BaY2S4 in Pnma, Y 3d core level, reference: yttrium, in space group 194 by r2SCAN => binding energy from the valence band top 156.18 eV, binding energy shift 0.38 eV, initial state part of the shift -1.17 eV, screening part of the shift 1.54 eV
spinel Ni2GeO4, O(1s) photoemission peak, reference: IrO2, in space group 136 by r2SCAN => binding energy from the valence band top 529.74 eV, binding energy shift -0.26 eV, initial state part of the shift -1.79 eV, screening part of the shift 1.53 eV
brannerite-type CuV2O6 in C2/m, V(2p) photoemission peak, reference: vanadium, in space group 229 by r2SCAN => binding energy from the valence band top 514.72 eV, binding energy shift 2.62 eV, initial state part of the shift 1.22 eV, screening part of the shift 1.40 eV
α-SrSiO3 in C2/c, O(1s) photoemission peak, reference: IrO2, in space group 136 by r2SCAN => binding energy from the valence band top 528.82 eV, binding energy shift -1.18 eV, initial state part of the shift -3.97 eV, screening part of the shift 2.79 eV
GeSi3 in P-4m2, Si(2p) photoemission peak, reference: silicon, in space group 227 by r2SCAN => binding energy from the valence band top 99.00 eV, binding energy shift 0.21 eV, initial state part of the shift 0.27 eV, screening part of the shift -0.06 eV
wurtzite-derived MgGeN2, Mg(2p) photoemission peak, reference: magnesium, in space group 194 by r2SCAN => binding energy from the valence band top 47.85 eV, binding energy shift -1.65 eV, initial state part of the shift -3.36 eV, screening part of the shift 1.71 eV
Cu4FeGe2S7 in C2, S(2p3/2) photoemission peak by HSE06 => binding energy from the valence band top 161.48 eV
stannite-type Cu2ZnSiTe4, Cu(2p3/2) photoemission peak by HSE06 => binding energy from the valence band top 930.24 eV
Ca4PdO6 in R-3c, Pd(3d5/2) photoemission peak by HSE06 => binding energy from the valence band top 335.75 eV
Cu2ZnSiS4 in Pc, Cu 2p core level, reference: copper, in space group 225 by r2SCAN => binding energy from the valence band top 932.26 eV, binding energy shift -0.44 eV, initial state part of the shift -1.58 eV, screening part of the shift 1.15 eV
corundum-type Mg4Ta2O9, O(1s) photoemission peak by HSE06 => binding energy from the valence band top 526.48 eV
sulvanite-type Cu3VSe4, Cu(2p) photoemission peak, reference: copper, in space group 225 by r2SCAN => binding energy from the valence band top 932.67 eV, binding energy shift -0.03 eV, initial state part of the shift -0.59 eV, screening part of the shift 0.56 eV
Li8TaNb7O24 in R3, Ta(4f7/2) photoemission peak by HSE06 => binding energy from the valence band top 22.26 eV
1T-PtS2, Pt(4f7/2) photoemission peak by HSE06 => binding energy from the valence band top 72.02 eV
ZnV2O4 in I41/a, V(2p3/2) photoemission peak by HSE06 => binding energy from the valence band top 511.08 eV
SrSi2O5 in Cmce, O(1s) photoemission peak, reference: IrO2, in space group 136 by r2SCAN => binding energy from the valence band top 529.55 eV, binding energy shift -0.45 eV, initial state part of the shift -3.10 eV, screening part of the shift 2.65 eV
InAl2N3 in Cmc21, In(3d) photoemission peak, reference: indium, in space group 139 by r2SCAN => binding energy from the valence band top 442.81 eV, binding energy shift -1.09 eV, initial state part of the shift -2.37 eV, screening part of the shift 1.28 eV
InGaO3 in R-3, In 3d core level, reference: indium, in space group 139 by r2SCAN => binding energy from the valence band top 442.45 eV, binding energy shift -1.45 eV, initial state part of the shift -3.15 eV, screening part of the shift 1.70 eV
ScAlO3 perovskite, Al(2p3/2) photoemission peak by HSE06 => binding energy from the valence band top 70.69 eV
Ga8As7P in F-43m, P(2p) photoemission peak, reference: CoP, in space group 62 by r2SCAN => binding energy from the valence band top 128.28 eV, binding energy shift -1.22 eV, initial state part of the shift -1.57 eV, screening part of the shift 0.36 eV
altaite (PbTe), Pb(4f) photoemission peak, reference: lead, in space group 225 by r2SCAN => binding energy from the valence band top 137.07 eV, binding energy shift 0.17 eV, initial state part of the shift -0.35 eV, screening part of the shift 0.52 eV
chalcopyrite AgInTe2, In(3d) photoemission peak, reference: indium, in space group 139 by r2SCAN => binding energy from the valence band top 444.48 eV, binding energy shift 0.58 eV, initial state part of the shift 0.03 eV, screening part of the shift 0.55 eV
keatite (SiO2) in P43212, O 1s core level by HSE06 => binding energy from the valence band top 527.93 eV
AgSnO(AsO4) in C2/c, Sn(3d) photoemission peak, reference: white tin, in space group 141 by r2SCAN => binding energy from the valence band top 485.86 eV, binding energy shift 0.96 eV, initial state part of the shift -0.87 eV, screening part of the shift 1.84 eV